Simulation summary

Task: estimate the r2SCAN result for Ti2CoPd3Ge3 [Amm2, No. 38] (remark: doubtful: it includes the strain energy of another functional's geometry).
Answer: E_form -0.47 eV/atom